Simulation summary

r2SCAN+U run on Zn3Mn5O8 in R-3m finished: unit-cell volume (hexagonal axes, Z = 3) = 504.5 Å³
r2SCAN+rVV10 run on Ti5Sn2S12 in C2/m finished: conventional cell volume = 819.3 Å³, number of formula units Z = 2, volume per atom = 21.56 Å³
PET-OMat-S (machine-learned potential) run on K2Hg3Sn2S8 in C2 finished: volume of the conventional unit cell = 898.3 Å³, number of atoms in the cell = 30, volume per atom = 29.94 Å³
PBE+D3(BJ) run on TiSnS2Se2 in P2/m finished: unit cell volume (Z = 1) = 131.5 Å³
r2SCAN run on TaCoSi in F-43m finished: unit cell volume (12 atoms) = 174.8 Å³
r2SCAN run on ZrPt4 in Imma finished: conventional cell volume = 327.0 Å³, number of formula units Z = 4, volume per atom = 16.35 Å³
PBEsol run on LaCoSb2 in P4/nmm finished: unit cell volume (Z = 2) = 187.6 Å³
r2SCAN+D3(BJ) run on Sn2PtS4Se2 in Cm finished: cell volume V = 408.0 Å³, number of formula units Z = 2
r2SCAN run on Fe2PtAl3 in P4/mmm finished: unit cell volume (Z = 1) = 73.94 Å³, volume per atom = 12.32 Å³
PBEsol run on HgZnSSe in P3m1 finished: volume of the unit cell = 95.13 Å³, number of atoms in the cell = 4, volume per atom = 23.78 Å³
HSE06+D3(BJ) run on C6H5ClN2 in P-1 (remark: doubtful: the cell isn't fully relaxed) finished: unit cell volume = 322.9 Å³, number of formula units Z = 2
MACE-MPA-0 (machine-learned potential) run on SrPb2SnTe4 in P4/mmm finished: conventional cell volume (8 atoms) = 283.7 Å³, volume per atom = 35.46 Å³
revPBE run on rock-salt ZrS in Fm-3m finished: volume of the unit cell (8 atoms) = 144.6 Å³
r2SCAN+rVV10 run on TiMoSe4 in P-6m2 finished: unit cell volume (6 atoms) = 128.5 Å³
r2SCAN run on TiRu4Al3 in I4/mmm finished: unit-cell volume = 216.8 Å³, number of atoms in the cell = 16
PET-MAD-S 1.6 (machine-learned potential) run on CsBiTe2 in R3m finished: volume of the unit cell (hexagonal axes) = 496.3 Å³, number of formula units Z = 3, volume per atom = 41.36 Å³
PBE run on CsCl-type LiHg in Pm-3m finished: unit cell volume (Z = 1) = 37.90 Å³, volume per atom = 18.95 Å³
SevenNet-l3i5 (machine-learned potential) run on Y6Zn3Al2Ga in Immm finished: unit cell volume = 558.2 Å³, number of atoms in the cell = 24
PBEsol run on BiAlH6 in Fm-3m finished: conventional cell volume = 454.2 Å³, number of atoms in the cell = 32
LDA run on BiCuO2 in P63/mmc finished: unit cell volume = 132.6 Å³, number of formula units Z = 2
r2SCAN run on BiScNpO6 in P-31c finished: unit-cell volume = 258.1 Å³, number of atoms in the cell = 18
r2SCAN run on CaTa2O6 in Pm-3 finished: unit-cell volume = 470.9 Å³, number of formula units Z = 4
SevenNet-l3i5 (machine-learned potential) run on Cd2SnGeAs4 in I-42m finished: volume of the unit cell = 448.7 Å³, number of atoms in the cell = 16
OFR2 run on FeRhPdGa in F-43m finished: cell volume V = 216.1 Å³, number of formula units Z = 4